DFT results

trigonal PdK2C2 in P-3m1 / r2SCAN / highest polar longitudinal optical phonon frequency 515 cm⁻¹
orthorhombic VNbAl2O8 in Pmma, +2.4% (001) biaxial strain / HSE06+BSE / binding energy of the lowest zero-momentum exciton 1.573 eV / excitation energy of the lowest-lying bright excitonic state 3.385 eV / refractive index at λ = 589 nm from the Bethe–Salpeter equation 2.112
monoclinic Hf4PS5 in C2/m / r2SCAN / Fermi-level density of states g(EF) in the presence of SOC 0.32 per eV per atom / cohesive energy with SOC 5.89 eV atom⁻¹
rhombohedral CuSbSe2 (copper antimony diselenide) in R3m / r²SCAN+rVV10 / copper 3d occupation number per atom 9.6 / occupied Cu 3d band center relative to the Fermi level -3.03 eV / antimony 5s occupation number per atom 1.9 / occupied Sb 5s band center relative to the Fermi level -9.01 eV / antimony 5p occupation number per atom 2.7 / selenium 4p occupation number per atom 4.5